| formula | space group | functional | remark | result |
|---|---|---|---|---|
| Na2UO4 | I4/mmm | HSE06+BSE | doubtful | binding energy of the lowest direct exciton 1.937 eV; energy of the lowest bright exciton 3.321 eV |
| Sr3CaCu4O8 | Pmmm | r²SCAN+U | - | mean Bader basin volume (Sr) 15.1 Å³; mean Bader basin volume (Ca) 11.8 Å³; mean Bader basin volume (Cu) 11.8 Å³; mean Bader basin volume (O) 12.7 Å³ |
| V8CrMn2 | C2/m | r2SCAN | - | plasma frequency 4.30 eV; rms Fermi velocity 2.95 ×10⁵ m/s; resistivity times mean free path 8.45 ×10⁻¹⁶ Ω m²; lowest plasma frequency 3.20 eV; highest plasma frequency 5.41 eV; resistivity times mean free path along best axis 5.51 ×10⁻¹⁶ Ω m² |
| F-43m ZnSe(110) with a R3m RbIO3(11-20) overlayer | - | r²SCAN+rVV10 with HSE06 band edges | - | valence offset (film less substrate) -1.20 eV; conduction offset (film less substrate) 0.0491 eV |